DFT results

compound	symmetry	theory	remark	result
Sb3Se2	R-3m, rhombohedral	r2SCAN+rVV10	-	cell volume (hexagonal axes) 415.7 Å³; number of formula units Z 3
AlInZnF6	Imma, orthorhombic	r2SCAN	-	unit cell volume 506.2 Å³; number of atoms in the cell 36; volume per atom 14.06 Å³
Sn2HgMgAs3P	P1, triclinic	r2SCAN	-	cell volume V 218.3 Å³; number of formula units Z 1
ScAuAl	P-62m	PBEsol	-	volume of the unit cell (9 atoms) 162.4 Å³; volume per atom 18.04 Å³
Ag5Au	P4/mmm, tetragonal	EAM (force field)	-	unit cell volume (Z = 1) 101.9 Å³; volume per atom 16.98 Å³
Na2K3F6	C2/m, monoclinic	r2SCAN	-	volume of the conventional unit cell (22 atoms) 379.7 Å³
Cu3Ir4Sn2	P-3m1	r2SCAN	-	volume of the unit cell 132.0 Å³; number of formula units Z 1
NaPH2	Imm2	PET-MAD-S 1.6 (machine-learned potential)	-	conventional cell volume 122.0 Å³; number of atoms in the cell 8
BaSrTe4O12	Amm2	MACE-MPA-0 (machine-learned potential)	-	volume of the unit cell (36 atoms) 554.6 Å³; volume per atom 15.41 Å³
TiZrMgO5	C2/m, monoclinic	r2SCAN	-	volume of the unit cell 397.3 Å³; number of formula units Z 4
Y2AsBi	P4/mmm, tetragonal	PBEsol	-	conventional cell volume 108.5 Å³; number of atoms in the cell 4
TiTa4S10	C2/m	r2SCAN	-	unit cell volume 611.7 Å³; number of atoms in the cell 30
Ga7InP5As3	Cm, monoclinic	PBE	-	unit cell volume 722.7 Å³; number of formula units Z 2; volume per atom 22.59 Å³
Sr3CaCu2Sb2	P-4m2	PBEsol	-	unit-cell volume 222.7 Å³; number of formula units Z 1
ordered Mg0.2Cd0.8Se0.6Te0.4	R3m, rhombohedral	MACE-MPA-0+D3(BJ) (machine-learned potential)	-	unit cell volume (hexagonal axes, 30 atoms) 924.8 Å³; volume per atom 30.83 Å³
RuThSi	P4/nmm, tetragonal	PBE	-	unit cell volume (Z = 2) 123.4 Å³
SrAg2PbGe	Imm2	HSE06	-	volume of the conventional unit cell 246.8 Å³; number of atoms in the cell 10; volume per atom 24.68 Å³
NbVFe	Imma	PET-OMat-S (machine-learned potential)	-	unit-cell volume (12 atoms) 169.2 Å³
V3Cu2La2O10	I4/mmm, tetragonal	PBE+U	-	unit cell volume (34 atoms) 401.2 Å³; volume per atom 11.80 Å³
C19H15N3O3	P-1, triclinic	r2SCAN+rVV10	-	unit-cell volume (Z = 2) 746.4 Å³
InAu5Zr6	Immm, orthorhombic	r2SCAN	-	volume of the conventional unit cell (24 atoms) 480.0 Å³; volume per atom 20.00 Å³
HfMgF6	R-3, rhombohedral	r2SCAN+rVV10	-	unit cell volume (hexagonal axes, 24 atoms) 324.7 Å³
CaCu(SeO3)2	C2/c	r2SCAN	-	unit cell volume (Z = 4) 567.2 Å³; volume per atom 14.18 Å³
ZnGeO3	C2/c, monoclinic	HSE06	-	unit cell volume (40 atoms) 486.8 Å³
Gd6Cs2N2Te7	C2/m, monoclinic	r2SCAN+rVV10	-	unit-cell volume 1130 Å³; number of formula units Z 2; volume per atom 33.23 Å³
AuTi7	P4/mmm, tetragonal	PET-OMAD-S (machine-learned potential)	doubtful: it relaxed to a cell whose proportions differ from the given one's by over 8%	volume of the conventional unit cell 131.2 Å³; number of atoms in the cell 8; volume per atom 16.40 Å³
NiNaCsF6	F-43m, cubic	PBEsol	-	cell volume 600.0 Å³; number of atoms in the cell 36; volume per atom 16.67 Å³
kusachiite (CuBi2O4)	-	r2SCAN	-	volume of the unit cell (28 atoms) 422.2 Å³
Y3PSe2	Immm, orthorhombic	r2SCAN	-	unit cell volume 283.2 Å³; number of atoms in the cell 12; volume per atom 23.60 Å³
InCuAg	P3m1, trigonal	SevenNet-l3i5 (machine-learned potential)	-	volume of the conventional unit cell 105.3 Å³; number of formula units Z 2
TiBrCl2	Amm2, orthorhombic	r2SCAN+U+rVV10	-	unit cell volume (Z = 4) 419.7 Å³
Ni3Sn4	C2/m	PET-OMat-S (machine-learned potential)	-	unit cell volume (14 atoms) 254.9 Å³